Task: estimate the DFT-HSE06 result for the (11-1) surface of Sr2InTaO6 (C2/m) (ending in O over InTaO2, from the bulk band edges).
Answer: surface electron affinity 1.10 eV

Task: estimate the DFT-r2SCAN result for tetragonal HfZrGa2 (I4_1md, no. 109).
Answer: unscreened plasma energy of free electrons 3.38 eV, least unscreened plasma energy over polarisations 2.30 eV, lowest plasmon 15.93 eV, sunlight absorbed by an opaque piece 48 %, daylight through a 10 nm film 33 % and width of hyperbolic range 0.00 eV

Task: estimate the r²SCAN+rVV10 result for monoclinic Gd4Se3S4 (C2/m, no. 12).
Answer: volume 26.1 Å³/atom

Q: What does DFT-HSE06 give for rhombohedral Al4Nb3C6 (R-3m, no. 166)?
A: The density of states within about 0.4 eV of the Fermi level is 0.178 states/eV per atom.

Q: What does HSE06 with spin–orbit coupling give for orthorhombic BaYAgTe3 (Cmcm, no. 63)?
A: The undoped conductivity over relaxation time (a, 600 K) is 0.00012 ×10¹⁸ per Ω m s, the undoped conductivity over relaxation time (a, 900 K) is 0.0076 ×10¹⁸ per Ω m s, the undoped conductivity over relaxation time (b, 600 K) is 4.7e-05 ×10¹⁸ per Ω m s, the undoped conductivity over relaxation time (b, 900 K) is 0.0032 ×10¹⁸ per Ω m s, the undoped conductivity over relaxation time (c, 600 K) is 6.3e-05 ×10¹⁸ per Ω m s and the undoped conductivity over relaxation time (c, 900 K) is 0.0040 ×10¹⁸ per Ω m s.

Task: estimate the r²SCAN with spin–orbit coupling result for electrons in beta-tin monoselenide (remark: The undoped crystal's own electrons and holes change the coefficient by 10 μV/K or more up to 10¹⁹ per cm³ at 600 K and up to 10¹⁹ at 900 K, and the second set's often at heavier doping and lower temperature too. Those values, of which some even have their sign reversed, hang on the gap, and on giving electrons and holes the same relaxation time. r2SCAN usually makes a gap too narrow. HSE06 gives these bands a gap of 0.45 eV).
Answer: highest power factor over relaxation time (300 K) 13 ×10¹⁰ W/(m K² s), highest power factor over relaxation time (600 K) 47 ×10¹⁰ W/(m K² s) and highest power factor over relaxation time (900 K) 93 ×10¹⁰ W/(m K² s)

Task: estimate the r²SCAN+rVV10 result for orthorhombic Tb4SiBr6 (Pbam, no. 55) (remark: metallic, and in good metals electrons carry most of the heat).
Answer: bulk over shear modulus 1.81, longitudinal sound speed 2.65 km/s, transverse sound speed 1.49 km/s, mean sound speed 1.66 km/s, Debye temperature 154 K and minimum lattice thermal conductivity 0.30 W/(m K)

Task: estimate the MACE-MPA-0 (machine-learned potential) result for MgHgSn2P4 (I-4) (remark: without LO-TO splitting).
Answer: highest zone-center phonon frequency 346 cm-1

Q: What does r²SCAN+rVV10 give for rhombohedral MnGeSe3 (R-3, no. 148)?
A: The vibrational free energy (50 K) is 27 meV/atom, the vibrational free energy (100 K) is 22 meV/atom, the vibrational free energy (200 K) is 0.0 meV/atom, the vibrational free energy (298 K) is -34 meV/atom, the vibrational free energy (600 K) is -180 meV/atom and the vibrational free energy (1000 K) is -433 meV/atom.

Task: estimate the DFT-r2SCAN result for the 119Sn Mössbauer spectrum of tetragonal Mg3Pt4Sn (I4/mmm, no. 139).
Answer: isomer shift against CaSnO3 or SnO2 (Sn) 1.37 mm/s and quadrupole splitting (Sn) -0.01 mm/s

Task: estimate the DFT-r2SCAN result for cubic HfMnFe4 (F-43m, no. 216).
Answer: shear modulus 78 GPa and Young's modulus 197 GPa

Q: What does DFT-r2SCAN give for Ir2Ga5 (C2/c) (-3% uniaxial strain along [010])?
A: The volume is 16.0 Å³/atom.

Q: What does DFT-r2SCAN give for Li8PtO6 (R-3)?
A: The mean electron effective mass is 3.50 m_e.

Q: What does DFT-r2SCAN give for orthorhombic Sc5Ir2Sn4 (Pbam, no. 55)?
A: The resistivity times mean free path along worst axis is 75.0 ×10⁻¹⁶ Ω m².

Q: What does DFT-r2SCAN give for monoclinic Ru4Rh2NiAl7 (C2/m, no. 12) (pressurized to 3 GPa)?
A: The density of states within about 0.4 eV of the Fermi level is 0.280 states/eV per atom.

Task: estimate the DFT-r2SCAN result for monoclinic Li2HgSnSeTe3 (Cm, no. 8).
Answer: lowest optical phonon at the zone centre (negative if imaginary) 31.08 cm⁻¹